Simulation summary

According to r2SCAN, NRuSc2 [#107] (remark: the magnetic order is undecided) has a magnetic moment per formula unit of 0.18 μB.
At the MVS level, AlBaCaO6Ru [#216] (remark: not the ground state) shows a net magnetic moment of 3.0 μB/formula unit.
According to r2SCAN, NiV9O15 [P-1] (remark: the magnetic order is undecided) has a total spin moment of 15.0 μB per formula unit.
At the revPBE level, delta-molybdenum mononitride [#186] shows a net moment per formula unit of 0.00 μB.
According to r2SCAN, C6CrNb2Ta3 [#156] (remark: another spin order may be lower) has a magnetic moment of 2.21 μB per formula unit.
According to r2SCAN+rVV10, AsIrS3 [#14] has a magnetic moment of 0.00 μB/formula unit.
According to r2SCAN, calcium monoaluminate [#20] has a magnetic moment of 0.00 μB per formula unit.
At the r2SCANh level, Gd3O7Sb [#63] (remark: other calculations of this phase find no net moment) shows a magnetic moment of 21.00 μB per formula unit.